When ClF6Na2 (space group P21/c) is calculated with r2SCAN, the magnetic moment per formula unit is 0.00 μB.

We ran r2SCAN on CoNiSb2Ti2 (space group P-4m2) and found that its magnetic moment per formula unit is 0.00 μB.